1. CuGaSeS in I2_12_12_1, #24: DFT-r2SCAN highest longitudinal piezoelectric constant e 0.02 C/m², longitudinal piezoelectric d constant maximised over direction 0.2 pC/N, maximum shear piezoelectric charge constant 0.6 pC/N, absolute value of the hydrostatic piezoelectric charge coefficient 0.0 pC/N, maximum longitudinal piezoelectric voltage coefficient 2.3 mV m/N, maximum thickness-mode electromechanical coupling coefficient k_t² 0.0 %
2. Sr2ZnSbP in Cmc2_1, #36: r2SCAN+rVV10 and r2SCAN highest longitudinal piezoelectric constant e 0.21 C/m², longitudinal piezoelectric d constant maximised over direction 3.8 pC/N, maximum shear piezoelectric charge constant 6.5 pC/N, absolute value of the hydrostatic piezoelectric charge coefficient 1.2 pC/N, maximum longitudinal piezoelectric voltage coefficient 28.2 mV m/N, maximum thickness-mode electromechanical coupling coefficient k_t² 0.5 %
3. SrZnSnSe4 in Ama2: r2SCAN+rVV10 and r2SCAN highest longitudinal piezoelectric constant e 0.15 C/m², longitudinal piezoelectric d constant maximised over direction 2.6 pC/N, maximum shear piezoelectric charge constant 5.1 pC/N, absolute value of the hydrostatic piezoelectric charge coefficient 1.5 pC/N, maximum longitudinal piezoelectric voltage coefficient 26.8 mV m/N, maximum thickness-mode electromechanical coupling coefficient k_t² 0.3 %
4. InGa2F9 (indium gallium fluoride) in P321, #150: DFT-r2SCAN highest longitudinal piezoelectric constant e 0.31 C/m², longitudinal piezoelectric d constant maximised over direction 3.8 pC/N, maximum shear piezoelectric charge constant 7.7 pC/N, absolute value of the hydrostatic piezoelectric charge coefficient 0.0 pC/N, maximum longitudinal piezoelectric voltage coefficient 72.6 mV m/N, maximum thickness-mode electromechanical coupling coefficient k_t² 3.8 %
5. Be3Mn4Ge3O12Se in P-43n, #218: r2SCAN+U and HSE06 highest longitudinal piezoelectric constant e 0.14 C/m², longitudinal piezoelectric d constant maximised over direction 1.5 pC/N, maximum shear piezoelectric charge constant 2.6 pC/N, absolute value of the hydrostatic piezoelectric charge coefficient 0.0 pC/N, maximum longitudinal piezoelectric voltage coefficient 24.6 mV m/N, maximum thickness-mode electromechanical coupling coefficient k_t² 0.2 %
6. sphalerite-type cadmium selenide: r2SCAN+rVV10 and r2SCAN highest longitudinal piezoelectric constant e 0.25 C/m², longitudinal piezoelectric d constant maximised over direction 5.7 pC/N, maximum shear piezoelectric charge constant 9.9 pC/N, absolute value of the hydrostatic piezoelectric charge coefficient 0.0 pC/N, maximum longitudinal piezoelectric voltage coefficient 64.1 mV m/N, maximum thickness-mode electromechanical coupling coefficient k_t² 0.8 %
7. MgCd2Se2S in Cmc2_1, #36: r2SCAN+rVV10 and r2SCAN highest longitudinal piezoelectric constant e 0.41 C/m², longitudinal piezoelectric d constant maximised over direction 9.1 pC/N, maximum shear piezoelectric charge constant 14.0 pC/N, absolute value of the hydrostatic piezoelectric charge coefficient 0.1 pC/N, maximum longitudinal piezoelectric voltage coefficient 110 mV m/N, maximum thickness-mode electromechanical coupling coefficient k_t² 2.5 %
8. Ca4MgNi3Si8O24 in C2, #5: r2SCAN+U and HSE06 highest longitudinal piezoelectric constant e 0.04 C/m², longitudinal piezoelectric d constant maximised over direction 0.3 pC/N, maximum shear piezoelectric charge constant 0.7 pC/N, absolute value of the hydrostatic piezoelectric charge coefficient 0.1 pC/N, maximum longitudinal piezoelectric voltage coefficient 4.2 mV m/N, maximum thickness-mode electromechanical coupling coefficient k_t² 0.0 %